- K2NaScO3 in Cmme: r²SCAN shifted to the HSE06 gap photon energy at which the direct absorption coefficient reaches 1 μm⁻¹ 4.67 eV, computed blueshift of the absorption onset from the bandgap 0.43 eV, photon energy at which the direct absorption coefficient reaches 10 μm⁻¹ 5.85 eV, absorption coefficient at 589 nm from direct transitions 0.00 per μm, ideal solar cell efficiency η (thickness L = 0.5 μm, direct absorption) 0.0 %